r2SCAN meta-GGA run on MgCoNi3O8 in R-3m, #166 finished: unit cell volume (hexagonal axes, Z = 3) = 390.2 Å³
Stillinger-Weber (force field) run on HgZn5S5Se in P3m1, #156 finished: cell volume (Z = 1) = 254.2 Å³
r2SCAN+U run on HfVBr6 in R3, #146 finished: conventional cell volume (hexagonal axes) = 744.7 Å³, number of atoms in the cell = 24
rev-vdW-DF2 run on InB3P4 in P3m1, #156 finished: unit cell volume (Z = 1) = 119.3 Å³
r2SCAN+SOC run on Mo2PdSi3 in Amm2, #38 finished: volume of the conventional unit cell (12 atoms) = 168.1 Å³
SCAN run on LiI in Fm-3m, #225 finished: cell volume = 216.1 Å³, number of atoms in the cell = 8
r2SCAN0 run on K2SiO3 in P21/c, #14 finished: cell volume (72 atoms) = 1187 Å³
r2SCAN+rVV10 run on Zr3Ti3Mo4Te3Se7S10 in P3, #143 finished: unit-cell volume = 683.4 Å³, number of formula units Z = 1
vdW-DF2 run on hexagonal Laves phase CaMg2 finished: volume of the unit cell = 338.5 Å³, number of atoms in the cell = 12
r2SCAN meta-GGA run on HfZrO4 in P-1, #2 finished: unit cell volume (12 atoms) = 140.0 Å³
PET-OMAD-S (machine-learned potential) run on Mg2CuGaS4 in I-42m finished: unit cell volume = 324.9 Å³, number of formula units Z = 2
MS1 run on InAl3P2As2 in Cmm2 finished: volume of the conventional unit cell = 369.5 Å³, number of formula units Z = 2
PBE0 run on SrPb3F8 in Pm, #6 finished: unit cell volume (12 atoms) = 193.0 Å³
r2SCAN meta-GGA run on LaB2N3 in P21, #4 finished: cell volume V (Z = 2) = 148.2 Å³
PET-OMat-S (machine-learned potential) run on MgCdSnSe2S in Cm finished: cell volume = 558.5 Å³, number of formula units Z = 4
r2SCAN meta-GGA run on Cr5Pt3 in Cmmm, #65 finished: cell volume = 229.4 Å³, number of formula units Z = 2
SevenNet-0 (machine-learned potential) run on PbSiO3 in Pm-3m, #221 finished: unit cell volume = 52.68 Å³, number of formula units Z = 1
HSE06+D3 run on Cs2W3O9(TeO3) in P63, #173 finished: unit cell volume (36 atoms) = 565.9 Å³
MACE-MPA-0 (machine-learned potential) run on Zr2CuSe4 in Fd-3m, #227 finished: unit cell volume (56 atoms) = 1319 Å³
r2SCAN meta-GGA run on CsBaF3 in P63/mmc, #194 finished: unit cell volume = 279.7 Å³, number of formula units Z = 2, volume per atom = 27.97 Å³
PET-MAD-S 1.6 (machine-learned potential) run on Na3ScI6 in Fm-3m, #225 finished: unit cell volume (Z = 4) = 1645 Å³
PBE+U run on Cr2P2VO8 in P21/c finished: cell volume = 325.8 Å³, number of formula units Z = 2
DFT (PBEsol) run on Ta4Ga2N in Pbam finished: conventional cell volume (Z = 2) = 213.0 Å³
DFT (PBE) run on TiAg3 in Pm-3m, #221 finished: volume of the conventional unit cell (Z = 1) = 72.19 Å³